Computed values

When KCrW2O8 in P-3m1, No. 164 is calculated with HSE06, the calculated least direct gap is 4.84 eV and the calculated band gap with spin-orbit coupling is 4.62 eV.

When KFeTiS3 in Cmcm, No. 63 is calculated with r2SCAN, the net magnetic moment is 0.00 μB per atom.

When Ba6As3S in P21/c is calculated with r2SCAN+rVV10, the electrons per atom (filled shells, Ba 5p) is 6.0, the band centre from the Fermi level (filled shells, Ba 5p) is -14.32 eV, the electrons per atom (filled shells, As 4s) is 1.8, the band centre from the Fermi level (filled shells, As 4s) is -9.86 eV, the electrons per atom (filled shells, As 4p) is 4.9 and the band centre from the Fermi level (filled shells, As 4p) is -1.91 eV.

When YNbPt2Sn2 in Pmn21, No. 31 is calculated with r2SCAN with spin–orbit coupling (remark: The undoped crystal's own electrons and holes change the coefficient by 10 μV/K or more up to 10¹⁸ per cm³ at 600 K and up to 10¹⁹ at 900 K, and the second set's often at heavier doping and lower temperature too. Those values, of which some even have their sign reversed, hang on the gap, and on giving electrons and holes the same relaxation time. HSE06 gives these bands a gap of 0.93 eV), the undoped conductivity over relaxation time (c, 300 K) is 1.4e-05 ×10¹⁸ per Ω m s, the undoped conductivity over relaxation time (c, 600 K) is 0.019 ×10¹⁸ per Ω m s and the undoped conductivity over relaxation time (c, 900 K) is 0.25 ×10¹⁸ per Ω m s.

We ran r2SCAN+rVV10 on amorphous SiO2-CaO (molar ratio 71:29) (remark: a learned potential made the glass) and found that its electronic dielectric constant is 2.46 and its static dielectric constant is 6.52.

We ran r2SCAN on Zr5TaSb2 in I4/mcm, No. 140 and found that its colour CIELAB (L*) is 78, its colour CIELAB (a*) is 0.00, its colour CIELAB (b*) is 5 and its colour CIELAB (C*) is 5.

We ran r2SCAN+rVV10 on BaSi2As2 in P42mc, No. 105 and found that its mean Bader charge (Ba) is 1.37 e, its mean Bader charge (Si) is 0.63 e and its mean Bader charge (As) is -1.31 e.

When PbEr2S4 in Pnma is calculated with r2SCAN, the volume is 24.1 Å³ per atom.

When PtCrHfO6 in P42nm, No. 102 is calculated with r2SCAN, the bulk modulus is 242 GPa.

When RbPb2CeBr8 in P2/m is calculated with HSE06, the sizes of the largest moments within atomic spheres (Ce) is 0.99 μB.

We ran r2SCAN on SrPt2GaGe in P4/nmm and found that its field gradient Vzz (Sr) is 1.57 ×10²¹ V/m², its field gradient's asymmetry (Sr) is 0.00, its quadrupole coupling size (Sr) is 11.6 MHz, its highest NQR line (Sr) is 1.93 MHz, its field gradient Vzz (Ga) is -2.50 ×10²¹ V/m² and its field gradient's asymmetry (Ga) is 0.00.

When SrMg6In4 in P-6m2, No. 187 is calculated with r2SCAN, the resistivity times mean free path along worst axis is 25.3 ×10⁻¹⁶ Ω m².

We ran r2SCAN on Ca11(CN2)2N6 in P42/mnm, No. 136 and found that its highest phonon frequency is 2090 cm-1, its mean phonon frequency is 361 cm-1, its Debye temperature of the mean phonon frequency is 692 K, its widest phonon gap is 733 cm-1, its zero point energy is 67.1 meV/atom and its isochoric specific heat at 298 K is 0.755 J/(g K).

We ran r2SCAN on Sr2NiPt2 in Immm, No. 71 and found that its states at the Fermi level is 0.45 per eV per atom.

We ran HSE06 on SrTi2O5 in Pmmn and found that its calculated least direct gap is 4.94 eV, its calculated band gap with spin-orbit coupling is 4.94 eV, its density is 3.93 g/cm³ and its energy above competing phases is -7 meV/atom.

We ran r2SCAN on MoIr5 in P-62m and found that its elastic constant (C11) is 641 GPa, its elastic constant (C12) is 223 GPa, its elastic constant (C13) is 219 GPa, its elastic constant (C33) is 700 GPa and its elastic constant (C44) is 133 GPa.